First-principles data

CsKHfSe3 in C2/c | r2SCAN+rVV10 | band center ε_4p − E_VBM of occupied Se states: -1.73 eV